DFT results

crystal, space group, case, method, remark, binding energy (positive if they attract) (Fermi level at the host's own trapped hole's level) [eV]
monoclinic zirconium dioxide, "P21/c, no. 14", gallium-aluminum pair (GaZr–AlZr), HSE06, the host may rearrange around Al_Zr–Ga_Zr(+2); the host may rearrange around Al_Zr(+1); the host may rearrange around Ga_Zr(+2), 1.56
monoclinic hafnia, -, fluorine-lanthanum pair (F(i)–La(Hf)), HSE06, the host may rearrange around La_Hf–F_i(+1); a lower state of La_Hf–F_i(+1) may be missing; the host may rearrange around La_Hf(+2); F_i(+1) can rearrange into a lower defect; F_i can rearrange into a lower defect, 1.97